Simulation summary

When GeLa4SbTe2 (space group P2/m) (wavelength: 633, thickness: 10) is calculated with DFT (PBEsol), the CIE a* is -2, the b* color value (+ yellow, − blue) is 1, the C* is 2, the planar-surface α_s is 63 %, the luminous transmittance in daylight (10 nm film) is 39 % and the hyperbolic bandwidth is 0.00 eV.